Simulation summary

| Compound | Symmetry | Method | Result |
|---|---|---|---|
| V7Ru5 | Cmmm | r²SCAN | resistivity × MFP, worst axis 10.6 ×10⁻¹⁶ Ω m²; spin polarization P of the electric current 6 % |
| ZrPtAl | P-62c | r²SCAN | resistivity × MFP, worst axis 59.6 ×10⁻¹⁶ Ω m² |
| LaIrSbO | P4/nmm | r²SCAN | resistivity × MFP, worst axis 320 ×10⁻¹⁶ Ω m² |
| ThFe4Al8 | I4/mmm | r²SCAN | resistivity × MFP, worst axis 26.2 ×10⁻¹⁶ Ω m² |